Calculated properties

With DFT-PBEsol, we obtain for RhRu7 in Fm-3m (on the lattice of RhCo7) a nearest-neighbor distance averaged over all atoms of 2.493 Å and an average distance from the Ru site to its 12 nearest neighbors of 2.493 Å. Calculations on 3C-SiC in F-43m (+1% biaxial strain in the (111) plane, other dimensions held) with DFT-r2SCAN yield a nearest-neighbor distance averaged over all atoms of 1.890 Å, a shortest Si–neighbor distance in the first coordination shell of 1.890 Å and a largest Si–ligand distance in the first coordination shell of 1.901 Å. With DFT-r2SCAN, we obtain for the (110) tetragonal TiTaWAl surface in P4mm (4.6 Å film) a nearest-neighbor distance averaged over all atoms of 2.651 Å, a geometric slab thickness excluding atomic radii of 2.955 Å and a smallest interatomic separation of 2.582 Å. With DFT-r2SCAN, we obtain for chalcopyrite CdSnAs$_{2}$ (-1.5% biaxial strain in the (100) plane, other dimensions held) a nearest-neighbor distance averaged over all atoms of 2.608 Å, a shortest As–neighbor distance in the first coordination shell of 2.600 Å and a largest As–ligand distance in the first coordination shell of 2.630 Å. Calculations on the (010) monoclinic Ba$_{4}$Ag$_{2}$O surface in P2$_{1}$/m (11.7 Å film) with DFT-r2SCAN yield a nearest-neighbor distance averaged over all atoms of 2.738 Å, a geometric slab thickness excluding atomic radii of 11.54 Å and a smallest interatomic separation of 2.390 Å. With DFT-HSE06, we obtain for tetragonal CaWO$_{4}$ in I4$_{1}$/a (+2.25% shear strain between [110] and [001]) a nearest-neighbor distance averaged over all atoms of 1.888 Å, a shortest W–neighbor distance in the first coordination shell of 1.778 Å and a largest W–ligand distance in the first coordination shell of 1.782 Å. With DFT-r2SCAN, we obtain for tetragonal LaIrGa$_{5}$ in P4/mmm (on the lattice of LaCoGa5) a nearest-neighbor distance averaged over all atoms of 2.676 Å and an average distance from the Ir site to its 8 nearest neighbors of 2.529 Å. With DFT-HSE06, we obtain for tetragonal BaSrCa$_{2}$Bi$_{2}$O in I4mm (on the lattice of BaSrCa2Sb2O) a nearest-neighbor distance averaged over all atoms of 2.814 Å and an average distance from the Bi site to its 9 nearest neighbors of 3.423 Å. Calculations on orthorhombic InSbS$_{3}$ in Cmc2$_{1}$ (on the lattice of InSbSe3) with r2SCAN+D3(BJ) yield a nearest-neighbor distance averaged over all atoms of 2.631 Å and a mean first-shell distance ⟨R⟩ for the S site of 2.780 Å. Calculations on trigonal ZnGeSe in P3m1 (on the lattice of HgGeSe) with r2SCAN+rVV10 yield a nearest-neighbor distance averaged over all atoms of 2.741 Å and an average distance from the Zn site to its 6 nearest neighbors of 3.116 Å. Calculations on the (100) tetragonal Hf$_{2}$Ga$_{5}$ surface in P4/mbm (4.7 Å film) with DFT-PBEsol yield a nearest-neighbor distance averaged over all atoms of 2.602 Å, a geometric slab thickness excluding atomic radii of 3.859 Å and a smallest interatomic separation of 2.465 Å. Calculations on the (100) tetragonal BaAgSn surface in P4/nmm (9.7 Å film) with DFT-r2SCAN yield a nearest-neighbor distance averaged over all atoms of 3.007 Å, a geometric slab thickness excluding atomic radii of 7.621 Å and a smallest interatomic separation of 2.731 Å.